DFT-r2SCAN predicts that Zr2S [P6_3/mmc, no. 194] has a cell volume (6 atoms) of 122.7 Å³.
DFT-r2SCAN predicts that IrCdIn2 [Cmcm, no. 63] has a volume of the unit cell of 329.6 Å³ and a number of formula units Z of 4.
rVV10 gives SnTiO3 [P2_1/m, no. 11] a unit cell volume of 149.2 Å³, a number of formula units Z of 2 and a volume per atom of 14.92 Å³.
r2SCAN+rVV10 predicts that NaSbSe2 [R-3m] has a unit cell volume (hexagonal axes) of 304.1 Å³, a number of atoms in the cell of 12 and a volume per atom of 25.34 Å³.
DFT-r2SCAN predicts that Re3C [R-3m, no. 166] has a volume of the conventional unit cell (hexagonal axes, 12 atoms) of 149.2 Å³.
DFT (LDA) predicts that ordered MoS1.5Se0.5 [Pm, no. 6] has a unit cell volume of 105.2 Å³, a number of atoms in the cell of 6 and a volume per atom of 17.54 Å³.
DFT-PBE predicts that CdSnSSe [Pmm2, no. 25] has a unit cell volume (4 atoms) of 100.8 Å³.
r2SCAN-L gives HfCoNiSi3 [R3m, no. 160] a unit cell volume (hexagonal axes) of 261.4 Å³ and a number of atoms in the cell of 18.